- Hg0.25Zn0.6875Cd0.0625S0.5Se0.5/Cd0.8125Mg0.1875S0.5625Se0.4375 on InP(001): HSE06 + spin-orbit coupling conduction band lineup (second layer measured from the first layer) 0.097 eV, valence band lineup (first layer measured from the second layer) 0.403 eV, calculated E_g(first layer) 1.565 eV, calculated E_g(second layer) 2.065 eV